Computed values

r²SCAN run on orthorhombic Nb3Ru5 (space group Cmmm) finished: reflectivity at 450 nm = 63 %, reflectivity at 550 nm = 62 %, reflectivity at 633 nm = 59 %, reflectivity at 650 nm = 59 %
r²SCAN run on monoclinic Y8Zn2Ga (space group C2/m) finished: free-carrier plasma frequency = 1.78 eV, vF,rms = 2.15 ×10⁵ m/s, resistivity–mean free path product (ρλ) = 36.4 ×10⁻¹⁶ Ω m², minimum unscreened plasma frequency = 1.48 eV, Drude plasma energy (maximum over directions) = 2.24 eV, figure of merit ρλ along the optimal transport axis = 25.4 ×10⁻¹⁶ Ω m²
r²SCAN run on monoclinic Y3Ni2Ge4 (space group C2/m) finished: principal component of the electric field gradient at the nickel site = 1.40 ×10²¹ V/m², η of the EFG at Ni = 0.23, abs(CQ) for Ni = 5.48 MHz, Ni NQR frequency ν_NQR (highest line) = 2.77 MHz
GGA-PBEsol run on rhombohedral In3Al2P3Sb2 (space group R3m) (remark: without LO-TO splitting) finished: highest Γ-point phonon frequency = 421 cm^-1
r²SCAN run on rhombohedral Sc2AsTe (space group R-3m) finished: ρ (I ∥ a) at 300 K = 20 μΩ cm, resistivity ρc at T = 300 K = 47 μΩ cm
r2SCAN+rVV10 run on monoclinic NaTlBeF4 (space group P2_1/m) finished: calculated Eg (direct) = 5.34 eV, calculated Eg^SOC = 4.90 eV
r2SCAN+rVV10 run on Ag3Sc3TiTe8 (space group R-3m) finished: formation energy per atom = -0.83 eV atom⁻¹
r2SCAN+rVV10 with HSE06 band edges run on monoclinic InGa2Te3 (space group C2/m), F dopant on a Te site (F_Te), site multiplicity 4, Wyckoff letter i, coordinates 0.47, 0, 0.68 (remark: further charges may be stable) finished: ZPL position for electron capture by a center of charge +1 = 0.98 eV, lattice reorganization energy λ (e⁻ capture, initial q = +1) = 0.50 eV, average phonon energy for electron capture in charge state +1 = 10 meV, lower limit on the Huang–Rhys factor for electron capture by a center of charge +1 = 48.0, classical activation energy for non-radiative electron capture by a centre of charge +1 = 0.11 eV, vertical emission energy for radiative electron capture by the +1 state = 0.48 eV
r²SCAN run on tetragonal BaMgAlSn2 (space group I-4m2), strained +2.25% in shear between [001] and [100] finished: softest optical mode frequency at q = 0 (negative if unstable) = 45.24 cm^-1
r²SCAN run on tetragonal YAl8 (space group I4/mmm) finished: interband ε2 at 0.5 eV = 185, interband ε2 at 0.75 eV = 105, interband ε2 at 1 eV = 78, interband ε2 at 1.25 eV = 60, interband ε2 at 1.5 eV = 48, interband ε2 at 2 eV = 37
r²SCAN run on Hf6Ge2N (space group P-31m) finished: volume per atom = 19.6 A^3/atom
r²SCAN run on triclinic Li2Ag4P6O18·2H2O (space group P-1) finished: elastic tensor component C24 = 4.8 GPa, elastic tensor component C25 = -7.5 GPa, elastic tensor component C26 = 4.3 GPa, elastic tensor component C34 = 7.0 GPa, elastic tensor component C35 = -9.4 GPa, elastic tensor component C36 = -0.1 GPa
r2SCAN shifted to the HSE06 gap run on rhombohedral Cs2PbTa6Cl18 (space group R-3) finished: ordinary-ray index of refraction at a wavelength of 589 nm = 3.93, refractive index at 589 nm for light polarized along c = 4.08
r2SCAN+rVV10 run on melt-quenched amorphous GeTe (atomic ratio Ge:Te = 17:83) (remark: a learned potential made the glass) finished: specific mass = 5.49 g/cm3
r²SCAN run on tetragonal Hf2TaRu5Si2 (space group P4/mbm) finished: interband ε2 at 0.5 eV = 16, interband ε2 at 0.75 eV = 9.0, interband ε2 at 1 eV = 8.1, interband ε2 at 1.25 eV = 11, interband ε2 at 1.5 eV = 13, interband ε2 at 2 eV = 24
r²SCAN run on trigonal Sc2Ir3In (space group P-3m1) finished: electronic DOS at the Fermi energy = 0.071 per eV per atom